NiTmB$_{4}$ [Pbam] by r2SCAN meta-GGA (remark: 4f moments left out) -> magnetic moment per atom 0.00 μB per atom
Sr2NiN2 [I4/mmm] by r²SCAN+rVV10 -> V/N 17.9 Å³/atom
ZnNi$_{5}$S [P4/mmm] by r2SCAN meta-GGA -> compression modulus 193 GPa
YbZn₂Sb₂ [P3̄m1] by r²SCAN+rVV10 -> V/N 24.6 Å³/atom
Zr6ZnAs2 [P-62m] by r2SCAN meta-GGA -> size of the As NMR quadrupolar coupling C$_{Q}$ 14.3 MHz, highest NQR transition frequency for As 7.17 MHz
Fm$\bar{3}$m LaSe (100)/Pna2$_{1}$ BeSiN$_{2}$ (010) interface by r²SCAN+rVV10 (remark: this method failed a lab check: work of separation) -> ideal work of separation (W$_{sep}$) 1.64 J/m²
CuBi$_{2}$AgO$_{2}$S$_{2}$ [P$\bar{4}$m2] by r²SCAN shifted to the HSE06 gap + spin-orbit coupling -> refractive index n (λ → ∞) 3.16, high-frequency dielectric constant ε$_{∞}$ 10.0, optical constant n at 589 nm 4.01, optical birefringence (λ → ∞) 0.128, birefringence at a wavelength of 589 nm 0.189, optical absorption edge at 1 μm⁻¹ (direct transitions only) 1.44 eV
Ag(Al) alloy at 650 K by r2SCAN meta-GGA -> grain boundary segregation free energy -0.144 eV, E$_{seg}$ at the most stable site -0.236 eV, excess volume per solute atom -2.46 Å3
RuNbTa$_{4}$ [Cmmm] by r2SCAN meta-GGA -> per-atom electron population of the occupied Ta(5d) states 3.9, centre of gravity of the occupied Ta 5d states with respect to the Fermi energy -2.08 eV, per-atom electron population of the occupied Nb(4d) states 4.5, centre of gravity of the occupied Nb 4d states with respect to the Fermi energy -1.78 eV, per-atom electron population of the occupied Ru(4d) states 7.2, centre of gravity of the occupied Ru 4d states with respect to the Fermi energy -2.87 eV
IrFe$_{2}$Zr$_{3}$ [P4/mmm] by r2SCAN meta-GGA -> interband part of Im ε(ω) at a photon energy of 0.5 eV 49, interband part of Im ε(ω) at a photon energy of 0.75 eV 41, interband part of Im ε(ω) at a photon energy of 1 eV 35, interband part of Im ε(ω) at a photon energy of 1.25 eV 31, interband part of Im ε(ω) at a photon energy of 1.5 eV 29, interband part of Im ε(ω) at a photon energy of 2 eV 21
strontium hexaaluminate (SrAl$_{12}$O$_{19}$), (10$\bar{1}$3) surface, top layer Al (out of 3 Al), then a half-occupied layer of O and Al$_{3}$O$_{4}$, from the bulk band edges by HSE06 hybrid DFT -> surface ionization potential (IP) 7.24 eV
WRb$_{2}$Br$_{6}$ [C2/m] by HSE06 hybrid DFT -> calculated band gap 1.18 eV
Ga4PNAs2 [Pm] by MACE-MPA-0 (machine-learned potential) -> highest Γ-point phonon frequency of the simulation cell 409.0 cm⁻¹, enthalpy of mixing ΔH$_{mix}$ from the Pmc21 end members Ga$_{2}$NAs and Ga$_{2}$PAs 31.21 meV per atom
ordered BaPt$_{3}$Sn$_{0.5}$Ge$_{0.5}$ [C2/m] by r2SCAN meta-GGA -> V/N 23.0 Å³/atom
LuCrO3 [Pnma] by r²SCAN+U -> compression modulus 214 GPa
CuMgLa$_{2}$ [P4/mmm] by r2SCAN meta-GGA -> ρλ along the worst axis 16.2 ×10⁻¹⁶ Ω m²
PtPd$_{3}$Co$_{2}$ [C2/m] by r²SCAN + spin-orbit coupling -> μ$_{orb}$ of Pt (spins ∥ b) 0.125 μ_B
Ge$_{3}$As$_{2}$P [C2/m] by r²SCAN+rVV10 -> EFG V$_{zz}$ (P) -5.84 ×10²¹ V/m², P quadrupolar asymmetry parameter η$_{Q}$ 0.07
ordered AlAs$_{0.4}$Sb$_{0.6}$ [R$\bar{3}$m], uniaxial [0001] strain of +2% by DFT (PBEsol) -> electronic density of states near the Fermi level (within about 0.2 eV) 0.380 states/eV per atom, ΔE vs. the undeformed cell 2.042 meV per atom, uniaxial stress (tension positive) 1.596 GPa
(110)-oriented α-dilithium oxide surface, top layer a half-occupied layer of Li$_{2}$O, then Li$_{2}$O by r2SCAN meta-GGA -> filled surface-state level above E$_{v}$ 0.31 eV, empty surface state depth below E$_{C}$ 1.97 eV, mean in-plane tensile surface stress 0.7 N/m
barium tungsten oxide (BaWO$_{4}$) [P2$_{1}$/m] by r2SCAN meta-GGA -> elastic shear modulus 38.9 GPa, Young's modulus 95.4 GPa, Poisson's ratio 0.23, ρ 7.13 g/cm^3, bulk modulus −V(∂P/∂V) 45.2 GPa, Ranganathan–Ostoja-Starzewski anisotropy index 3.5; vs measured: BaWO4 (I41/a): bulk modulus 57 GPa; BaWO4 (tetragonal, I41/a): density 6.35 g/cm³
amorphous indium aluminum tungsten zinc oxide (In$_{0.54}$Al$_{0.25}$W$_{0.12}$Zn$_{0.09}$O$_{1.635}$) by r²SCAN+rVV10 (remark: a learned potential made the glass) -> phonon heat capacity C$_{v}$(500 K) in the harmonic approximation 0.474 J g⁻¹ K⁻¹, phonon heat capacity C$_{v}$(600 K) in the harmonic approximation 0.491 J g⁻¹ K⁻¹
V$_{3}$Mg$_{2}$O$_{8}$ [P6$_{3}$mc] by DFT (PBEsol) (remark: doubtful: the cells may differ in a second way, such as a distortion that only some of them made, so their differences needn't come from the stated change) -> V/N 10.3 Å³/atom
Rh$_{2}$SrSi$_{2}$ [I4/mmm] by r2SCAN meta-GGA -> heat of formation -0.98 eV/atom
Ga$_{3}$Au$_{4}$AgSr$_{2}$ [P$\bar{4}$m2] by r2SCAN meta-GGA -> elastic shear modulus 15.6 GPa, Young's modulus 43.8 GPa, Poisson's ratio 0.40, ρ 9.74 g/cm^3, bulk modulus −V(∂P/∂V) 74.3 GPa, Ranganathan–Ostoja-Starzewski anisotropy index 1.1
ErVO3 [Pnma] by r²SCAN+U -> elastic shear modulus 91 GPa
Rb2MnF4 [C2/m] by DFT (PBEsol) (remark: doubtful: it relaxed to a cell whose proportions differ from the given one's by over 8%) -> max. atomic spin moment m$_{s}$ 4.487 μ_B
Ni$_{2}$YSi [Pnma], neutral $\mathrm{V_{Y}}$, μ_Y at the Y-rich limit by r2SCAN meta-GGA -> formation energy before geometry optimization 3.81 eV, ΔM$_{net}$ 0.0 μ_B
In4GaAs2Sb3 [R3m] by PET-OMat-S (machine-learned potential) -> compression modulus 41 GPa
iridium diphosphide (IrP$_{2}$) [P2$_{1}$/c], for T = 300 K by r2SCAN meta-GGA -> third-order anharmonic force in classically sampled thermal configurations as a percent of the harmonic force 10, four-phonon percentage of the total scattering rate of heat-carrying phonons 1, percentage contribution of tunneling to thermal conductivity 0.00
Y2CO [C2/c] by r2SCAN meta-GGA -> g(E$_{F}$) 0.044 per eV per atom
delafossite silver indium oxide, $\mathrm{Ag_{In}}$, chemical potentials set by the host's decomposition products by r²SCAN with HSE06 band edges -> formation energy at the VBM for charge state +2 0.70 eV, formation energy at the VBM for charge state +1 0.78 eV, formation energy at the VBM for charge state 0 1.26 eV, formation energy at the VBM for charge state -1 2.60 eV, formation energy at the VBM for charge state -2 4.77 eV